Simulation summary

## rhombohedral ordered MgTe₀.₂₅Se₀.₇₅ (No. 160), N incorporated on the Se sublattice (NSe), site 3a at 0 0 0.06, in the growth that favours it most
r2SCAN+rVV10 with HSE06 band edges results
ΔH_f (E_F = E_VBM + E_g/2): 1.12 eV